First-principles data

C14 Laves phase ScTc2 (No. 194); r2SCAN; K0: 202 GPa
wurtzite BeO (P63mc), at 10 GPa; PBEsol; K0: 256 GPa; vs measured: BeO (P63mc) at ambient pressure: bulk modulus = 220 GPa (room temperature or extrapolated to static limit)
monoclinic ZnSiN2 (zinc silicon nitride) (No. 14); PET-MAD-S 1.6 (machine-learned potential); K0: 182 GPa
tetragonal ordered YSc0.5In0.5N2 (No. 99); PET-OMAD-S (machine-learned potential); K0: 169 GPa
cubic Ge1 Pd1 Ti1 (No. 216); PBEsol; K0: 150 GPa
trigonal ordered Cd0.5Zn0.5S0.5Se0.5 (No. 156), on the lattice of HgZnSSe; PBEsol; K0: 57 GPa
tetragonal Al1 As2 In2 Sb1 (No. 119); PBEsol; K0: 55 GPa
YMgGe (P63/mmc); PBEsol; K0: 69 GPa
NiAl2 (P-3m1); PBEsol; K0: 121 GPa
monoclinic Hg2 O4 U1 (No. 12); r2SCAN+rVV10; K0: 101 GPa
cubic Ag1 Li2 Pb1 (No. 216); PET-OMAD-S (machine-learned potential); K0: 44 GPa
LaRhZn2 (Pnma), no spin; r2SCAN; K0: 86 GPa